Computed values

With DFT (r2SCAN), we obtain for Bi6ZrO8(PO4)2 (space group C2) a mean Bader charge (Bi) of 1.99 e, a mean Bader charge (Zr) of 2.71 e, a mean Bader charge (P) of 3.86 e and a mean Bader charge (O) of -1.40 e.

With DFT (r2SCAN), we obtain for orthorhombic Ca2HfH8 (space group Imm2, no. 44) a mean Bader charge (Ca) of 1.49 e, a mean Bader charge (Hf) of 2.05 e and a mean Bader charge (H) of -0.63 e.

With DFT (r2SCAN), we obtain for tetragonal ordered Sr0.2Ca0.8Sn3 (space group P4/mmm, no. 123) a mean Bader charge (Sr) of 1.28 e, a mean Bader charge (Ca) of 1.33 e and a mean Bader charge (Sn) of -0.44 e.

With r2SCAN+rVV10, we obtain for C6H5HgN5S2 (space group C2/c) a mean Bader charge (Hg) of 0.82 e, a mean Bader charge (C) of 0.66 e, a mean Bader charge (N) of -1.32 e, a mean Bader charge (H) of 0.25 e and a mean Bader charge (S) of 0.28 e.

Calculations on hexagonal Y8AuIn3 (space group P63mc, no. 186) with DFT (r2SCAN) yield a mean Bader charge (Y) of 1.31 e, a mean Bader charge (Au) of -3.09 e and a mean Bader charge (In) of -2.47 e.

Calculations on CsTa(AsO4)2 (space group C2/m) with DFT (r2SCAN) yield a mean Bader charge (Cs) of 0.92 e, a mean Bader charge (Ta) of 3.14 e, a mean Bader charge (As) of 2.87 e and a mean Bader charge (O) of -1.23 e.

With DFT (r2SCAN), we obtain for CsKAgF6 (space group C2) a mean Bader charge (Cs) of 0.96 e, a mean Bader charge (K) of 0.91 e, a mean Bader charge (Ag) of 1.79 e and a mean Bader charge (F) of -0.61 e.

Calculations on K3TlIn2I6 (space group C2/m) with r2SCAN+rVV10 yield a mean Bader charge (K) of 0.82 e, a mean Bader charge (Tl) of 0.60 e, a mean Bader charge (In) of 0.64 e and a mean Bader charge (I) of -0.73 e.